Computed values

CdGaSiN3 in Cc, on the lattice of ZnGaSiN3 / DFT (r2SCAN) / onset of strong absorption (10 per μm) 4.390 eV / reflectance at 589 nm 15.26 % / refractive index at 589 nm 2.282 / extinction coefficient at 589 nm 0.000 / refractive index at 193 nm 2.634 / extinction coefficient at 193 nm 0.805